Crystal & Space group & Theory & Remark & Energy of mixing from CaGeTe2 and CaSnTe2 in the Pm structure [meV/atom] \\
\hline
Ca$_{3}$Sn$_{2}$GeTe$_{6}$ & P1 & DFT-HSE06 & doubtful: it includes the strain energy of another functional's geometry & 4.117 \\